DFT results

Calculations on the neutral oxygen vacancy in orthorhombic CoMoTeO₆ (#18) (O-rich growth conditions, 4c site at fractional coordinates (0.22, 0.32, 0.11)) with r²SCAN+U+rVV10 yield a change in total magnetic moment of 0.0 μ_B.
Calculations on the sulfur vacancy in rhombohedral Hf₃ZrS₈ (#166) (Wyckoff position 18h (0.17, 0.83, 0.09)) with r²SCAN+rVV10 with HSE06 band edges (remark: further charges may be stable) yield a (2+/+) defect level above the top of the valence band of 1.62 eV, a (2+/+) defect level below the bottom of the conduction band of 0.09 eV, a (+/0) defect level above the top of the valence band of 1.68 eV and a (+/0) defect level below the bottom of the conduction band of 0.02 eV.